orthorhombic C2H5O5P [P2_12_12_1]
functional: r2SCAN+rVV10
E_f: -1.2 eV atom⁻¹

cubic lanthanum titanium aluminum selenide (La2TiAlSe6) [Fm-3m]
functional: revTPSS
remark: doubtful: it includes the strain energy of another functional's geometry
E_f: -1.3 eV atom⁻¹

rhombohedral magnesium aluminum oxide (Mg8Al16O31) [R3m]
functional: DFT (r2SCAN)
E_f: -3.1 eV atom⁻¹

monoclinic magnesium zinc selenide (MgZn3Se4) [Pm]
functional: MACE-MPA-0 (machine-learned potential)
E_f: -0.8 eV atom⁻¹

monoclinic rubidium sodium cobalt oxide (RbNa7Co2O6) [C2/m]
functional: r2SCAN+U
E_f: -1.4 eV atom⁻¹

orthorhombic potassium tungsten nitride (KW4N6) [Pmm2]
functional: DFT (r2SCAN)
E_f: -0.5 eV atom⁻¹

cubic intermetallic CrMnRhZn [F-43m]
functional: DFT (r2SCAN)
E_f: -0.3 eV atom⁻¹

PtTa2Te6 [C2/m]
functional: DFT (r2SCAN)
remark: doubtful: it includes the strain energy of another functional's geometry
E_f: -0.4 eV atom⁻¹

trigonal Cs2U(PO4)2 [P-3m1]
functional: r2SCAN+U
E_f: -2.9 eV atom⁻¹

tetragonal cesium potassium telluride (CsK3Te2) [P-4m2]
functional: DFT (r2SCAN)
E_f: -1.2 eV atom⁻¹

triclinic Cr5O2(PO4)2 [P-1]
functional: r2SCAN+U
E_f: -2.2 eV atom⁻¹

monoclinic thallium dysprosium bismuth selenide (Tl2DyBiSe4) [P2/m]
functional: r2SCAN+rVV10
E_f: -1.1 eV atom⁻¹

LaMg5Rh2 [Immm]
functional: DFT (r2SCAN)
E_f: -0.4 eV atom⁻¹

monoclinic barium iron cobalt arsenide (Ba2FeCo3As4) [Cm]
functional: DFT (r2SCAN)
E_f: -0.6 eV atom⁻¹

orthorhombic Ga5N3SeS2 [Pmm2]
functional: hybrid DFT (HSE06)
remark: doubtful: it includes the strain energy of another functional's geometry
E_f: -0.5 eV atom⁻¹

tetragonal Ba2YCu3O6
functional: DFT (r2SCAN)
E_f: -2.1 eV atom⁻¹

Ir7Rh [Fm-3m]
functional: PET-OMat-S (machine-learned potential)
E_f: 0.0 eV atom⁻¹

tetragonal intermetallic LaSc2Zr [P4/mmm]
functional: DFT (r2SCAN)
E_f: 0.1 eV atom⁻¹

rhombohedral calcium palladium hydride (CaPdH2) [R-3m]
functional: DFT-PBEsol
E_f: -0.5 eV atom⁻¹

Ti2VC2Si [P3m1]
functional: PET-MAD-S 1.6 (machine-learned potential)
E_f: -0.8 eV atom⁻¹

orthorhombic lanthanum copper silicide (La3Cu4Si4) [Immm]
functional: DFT (r2SCAN)
E_f: -0.7 eV atom⁻¹

sanbornite (BaSi2O5)
functional: revPBE+D3
E_f: -2.9 eV atom⁻¹
measured: formation enthalpy -585.5 kcal/mol (298 K)

monoclinic Tl2TeI6 [P2_1/c]
functional: HSE06+D3
E_f: -0.4 eV atom⁻¹

Ba3CaRh2O8 [P-3m1]
functional: DFT-PBEsol
E_f: -1.8 eV atom⁻¹